{"formula": "triclinic Cu4Al4Te3SeS4", "sg": "#1", "xc": "r2SCAN", "unit cell volume [Å³]": 350.4, "number of formula units Z": 1, "volume per atom [Å³]": 21.90}
{"formula": "cubic V", "sg": "#223", "xc": "r2SCAN", "unit cell volume (8 atoms) [Å³]": 108.2}
{"formula": "monoclinic copper silver tin antimonide Cu3Ag3Sn2Sb2", "sg": "#6", "xc": "PBEsol", "unit cell volume (10 atoms) [Å³]": 189.1}
{"formula": "orthorhombic manganese cobalt nitride Mn2Co2N", "sg": "#65", "xc": "PBE", "unit cell volume [Å³]": 104.7, "number of atoms in the cell": 10}